DFT results

[r2SCAN] Nb3O24P6Sc (R3): bulk over shear modulus = 1.62, longitudinal sound speed = 6.32 km/s, transverse sound speed = 3.68 km/s, mean sound speed = 4.08 km/s, Debye temperature = 499 K, minimum lattice thermal conductivity = 1.3 W/(m K)
[r2SCAN] BaGaGe (P6_3/mmc) (remark: metallic, and in good metals electrons carry most of the heat): bulk over shear modulus = 1.23, longitudinal sound speed = 4.14 km/s, transverse sound speed = 2.59 km/s, mean sound speed = 2.85 km/s, Debye temperature = 280 K, minimum lattice thermal conductivity = 0.56 W/(m K)
[r2SCAN] GaPt2SiY (P4/nmm) (remark: metallic, and in good metals electrons carry most of the heat): bulk over shear modulus = 4.28, longitudinal sound speed = 4.32 km/s, transverse sound speed = 1.82 km/s, mean sound speed = 2.06 km/s, Debye temperature = 236 K, minimum lattice thermal conductivity = 0.65 W/(m K)
[r2SCAN] CoCuGe2Sr (I-4m2) (remark: metallic, and in good metals electrons carry most of the heat): bulk over shear modulus = 1.49, longitudinal sound speed = 4.76 km/s, transverse sound speed = 2.83 km/s, mean sound speed = 3.13 km/s, Debye temperature = 355 K, minimum lattice thermal conductivity = 0.84 W/(m K)
[r2SCAN] AcOCl (actinium oxychloride) (P4/nmm): bulk over shear modulus = 2.06, longitudinal sound speed = 4.05 km/s, transverse sound speed = 2.20 km/s, mean sound speed = 2.45 km/s, Debye temperature = 262 K, minimum lattice thermal conductivity = 0.61 W/(m K)
[r2SCAN] ordered ScTa0.5Nb0.5C2 (P2/m) (remark: metallic, and in good metals electrons carry most of the heat): bulk over shear modulus = 1.32, longitudinal sound speed = 8.13 km/s, transverse sound speed = 4.99 km/s, mean sound speed = 5.51 km/s, Debye temperature = 722 K, minimum lattice thermal conductivity = 2.0 W/(m K)
[r2SCAN] FeIr5Al6 (Cmmm) (remark: metallic, and in good metals electrons carry most of the heat): bulk over shear modulus = 1.67, longitudinal sound speed = 5.93 km/s, transverse sound speed = 3.42 km/s, mean sound speed = 3.80 km/s, Debye temperature = 480 K, minimum lattice thermal conductivity = 1.3 W/(m K)
[r2SCAN] BGeNi5 (P4/mmm) (remark: metallic, and in good metals electrons carry most of the heat): bulk over shear modulus = 2.65, longitudinal sound speed = 6.26 km/s, transverse sound speed = 3.13 km/s, mean sound speed = 3.52 km/s, Debye temperature = 481 K, minimum lattice thermal conductivity = 1.5 W/(m K)
[r2SCAN] Mg2Si2Y (P4/mmm) (remark: metallic, and in good metals electrons carry most of the heat): bulk over shear modulus = 1.55, longitudinal sound speed = 6.57 km/s, transverse sound speed = 3.87 km/s, mean sound speed = 4.29 km/s, Debye temperature = 470 K, minimum lattice thermal conductivity = 1.1 W/(m K)
[r2SCAN] K2NaYF6 (Fm-3m): bulk over shear modulus = 1.99, longitudinal sound speed = 4.81 km/s, transverse sound speed = 2.64 km/s, mean sound speed = 2.94 km/s, Debye temperature = 343 K, minimum lattice thermal conductivity = 0.86 W/(m K)
[r2SCAN+rVV10] ordered W0.5Mo0.5TeSe (P3m1): bulk over shear modulus = 1.34, longitudinal sound speed = 3.31 km/s, transverse sound speed = 2.02 km/s, mean sound speed = 2.23 km/s, Debye temperature = 234 K, minimum lattice thermal conductivity = 0.51 W/(m K)
[r2SCAN] AlFePt3 (C2/c) (remark: metallic, and in good metals electrons carry most of the heat): bulk over shear modulus = 3.02, longitudinal sound speed = 4.50 km/s, transverse sound speed = 2.16 km/s, mean sound speed = 2.43 km/s, Debye temperature = 297 K, minimum lattice thermal conductivity = 0.83 W/(m K)
[r2SCAN] CuIn4Sc5 (P4/mmm) (remark: metallic, and in good metals electrons carry most of the heat): bulk over shear modulus = 1.91, longitudinal sound speed = 4.69 km/s, transverse sound speed = 2.60 km/s, mean sound speed = 2.90 km/s, Debye temperature = 311 K, minimum lattice thermal conductivity = 0.72 W/(m K)
[r2SCAN] Zr2Rh5Ir (Pbam) (remark: metallic, and in good metals electrons carry most of the heat): bulk over shear modulus = 1.87, longitudinal sound speed = 5.82 km/s, transverse sound speed = 3.25 km/s, mean sound speed = 3.61 km/s, Debye temperature = 434 K, minimum lattice thermal conductivity = 1.1 W/(m K)
[r2SCAN+rVV10] AuBa2P (Fm-3m): bulk over shear modulus = 1.74, longitudinal sound speed = 3.33 km/s, transverse sound speed = 1.90 km/s, mean sound speed = 2.12 km/s, Debye temperature = 203 K, minimum lattice thermal conductivity = 0.41 W/(m K)
[r2SCAN] rocksalt indium monoselenide (remark: metallic, and in good metals electrons carry most of the heat): bulk over shear modulus = 4.85, longitudinal sound speed = 3.39 km/s, transverse sound speed = 1.36 km/s, mean sound speed = 1.55 km/s, Debye temperature = 157 K, minimum lattice thermal conductivity = 0.40 W/(m K); vs experiment: InSe (hexagonal): Debye temperature = 190 K
[r2SCAN] Sr2CuInO3S (P4/nmm): bulk over shear modulus = 2.39, longitudinal sound speed = 5.12 km/s, transverse sound speed = 2.65 km/s, mean sound speed = 2.97 km/s, Debye temperature = 349 K, minimum lattice thermal conductivity = 0.90 W/(m K)
[r2SCAN] Ca2Pd2Zn15 (R-3m) (remark: metallic, and in good metals electrons carry most of the heat): bulk over shear modulus = 1.97, longitudinal sound speed = 4.53 km/s, transverse sound speed = 2.49 km/s, mean sound speed = 2.78 km/s, Debye temperature = 330 K, minimum lattice thermal conductivity = 0.84 W/(m K)
[r2SCAN] MnSc3Hf3N8 (R-3m) (remark: metallic, and in good metals electrons carry most of the heat): bulk over shear modulus = 1.36, longitudinal sound speed = 7.50 km/s, transverse sound speed = 4.57 km/s, mean sound speed = 5.05 km/s, Debye temperature = 662 K, minimum lattice thermal conductivity = 1.8 W/(m K)
[r2SCAN+rVV10] BaAu2SnS4 (C2221): bulk over shear modulus = 2.44, longitudinal sound speed = 3.02 km/s, transverse sound speed = 1.56 km/s, mean sound speed = 1.74 km/s, Debye temperature = 177 K, minimum lattice thermal conductivity = 0.40 W/(m K)
[r2SCAN+rVV10] Na2P2S6Tl2 (C2/m): bulk over shear modulus = 2.76, longitudinal sound speed = 3.13 km/s, transverse sound speed = 1.55 km/s, mean sound speed = 1.74 km/s, Debye temperature = 177 K, minimum lattice thermal conductivity = 0.40 W/(m K)
[r2SCAN] Co3Sc2Si (P6_3/mmc) (remark: metallic, and in good metals electrons carry most of the heat): bulk over shear modulus = 2.10, longitudinal sound speed = 6.16 km/s, transverse sound speed = 3.33 km/s, mean sound speed = 3.71 km/s, Debye temperature = 460 K, minimum lattice thermal conductivity = 1.2 W/(m K)
[r2SCAN] MnNbRu2 (Fm-3m) (remark: metallic, and in good metals electrons carry most of the heat): bulk over shear modulus = 2.31, longitudinal sound speed = 6.01 km/s, transverse sound speed = 3.15 km/s, mean sound speed = 3.52 km/s, Debye temperature = 427 K, minimum lattice thermal conductivity = 1.1 W/(m K)
[r2SCAN+rVV10] As2Ca2Mg (Cmc2_1): bulk over shear modulus = 1.52, longitudinal sound speed = 5.18 km/s, transverse sound speed = 3.07 km/s, mean sound speed = 3.40 km/s, Debye temperature = 346 K, minimum lattice thermal conductivity = 0.74 W/(m K)